{"compound": "MgZnSe2", "space_group": "P-4m2", "system": "Zn on Mg's site, in the growth that favours it most", "method": "r2SCAN+rVV10 with HSE06 band edges", "defect formation enthalpy with the Fermi energy at midgap [eV]": -0.04}
{"compound": "LiErSe2", "space_group": "R-3m", "system": "(10-17) surface, ending in half a plane of Li over Se", "method": "r²SCAN", "remark": "4f levels left out", "mean of the two principal surface stresses (tension positive) [N/m]": 0.3}
{"compound": "rutile GeO2", "space_group": "P42/mnm", "system": "F on O's site", "method": "HSE06", "remark": "shallow levels aren't counted", "charge state with the lowest formation energy at every E_F in the gap [e]": 1}
{"compound": "Pd3Pt3Ge2", "space_group": "Pmmm", "method": "r²SCAN", "average interband ε₂ between 800 and 2500 nm": 25}
{"compound": "SrTaPt", "space_group": "P4/nmm", "method": "PBEsol", "min. optical phonon freq. at Γ (imag. as negative) [1/cm]": 75.62, "ρ_ab (phonon-limited, 300 K) [micro-ohm cm]": 26.18, "c-axis ρ_e-ph at 300 K [micro-ohm cm]": 127.0, "electron-phonon coupling strength λ": 0.350, "mean free path of electrons at 300 K [nm]": 5.219}
{"compound": "MgV4O5", "space_group": "I4/m", "system": "double counting: following, kelvin: 600", "method": "r2SCAN+DMFT at 600 K", "share of the density of states projected onto magnetic ions at the poorer gap edge in dynamical mean-field theory (0 if there is no gap or a wide band sets it) [%]": 92}
{"compound": "LiScAuAl", "space_group": "F-43m", "method": "LDA", "calculated minimum vertical band gap [eV]": 1.140}
{"compound": "In5Ga2Sn5", "space_group": "C2/m", "method": "r²SCAN", "In 5s partial density of states at the Fermi level per eV per In atom": 0.13, "In 5p partial density of states at the Fermi level per eV per In atom": 0.28, "Ga 4s partial density of states at the Fermi level per eV per Ga atom": 0.11, "Ga 4p partial density of states at the Fermi level per eV per Ga atom": 0.31, "Sn 5s partial density of states at the Fermi level per eV per Sn atom": 0.072, "Sn 5p partial density of states at the Fermi level per eV per Sn atom": 0.44}
{"compound": "Ag4Ni3Sb2O10", "space_group": "C2/m", "method": "r2SCAN+U", "elastic constant C11 [GPa]": 206, "elastic constant C12 [GPa]": 71.6, "elastic constant C13 [GPa]": 65.0, "elastic constant C22 [GPa]": 214, "elastic constant C23 [GPa]": 63.9, "elastic constant C33 [GPa]": 302}
{"compound": "La3YTi4O14", "space_group": "R-3m", "method": "r²SCAN", "Pugh's ratio B/G": 1.97, "longitudinal sound velocity [km s⁻¹]": 7.64, "transverse sound velocity [km s⁻¹]": 4.21, "v_m [km s⁻¹]": 4.69, "θ_D [K]": 600, "κ_ph,min [W/m·K]": 1.7}
{"compound": "ZrSnF6(001) slab", "space_group": "P2/c", "system": "terminated by F over F and F", "method": "r2SCAN+rVV10", "shift of the outer F atoms toward the vacuum, relative to the slab midplane [Å]": 0.36}
{"compound": "Mn6CoRu", "space_group": "Cmmm", "method": "r²SCAN", "interband contribution to ε_2 at 0.5 eV": 34, "interband contribution to ε_2 at 0.75 eV": 39, "interband contribution to ε_2 at 1 eV": 38, "interband contribution to ε_2 at 1.25 eV": 31, "interband contribution to ε_2 at 1.5 eV": 24, "interband contribution to ε_2 at 2 eV": 28}